Computed values

Crystal & Method & Remark & κL(300 K) [W/mK] \\
\hline
amorphous Fe57B35Zr8 & r2SCAN & a learned potential made the glass; this method failed its lab check & 0.75 \\
amorphous W37Mo26Fe20Si17 & r2SCAN & a learned potential made the glass; some cells are partly ordered; this method failed its lab check & 0.54 \\
iron-niobium-boron metallic glass (59 at.% Fe, 14 at.% Nb and 27 at.% B) & r2SCAN & a learned potential made the glass; this method failed its lab check & 0.79 \\
iron-titanium-phosphorus metallic glass (74 at.% Fe, 10 at.% Ti and 16 at.% P) & r2SCAN & a learned potential made the glass; this method failed its lab check & 0.87 \\
cobalt-zirconium-silicon-phosphorus metallic glass (60 at.% Co, 15 at.% Zr, 5 at.% Si and 20 at.% P) & r2SCAN & a learned potential made the glass; this method failed its lab check & 0.70 \\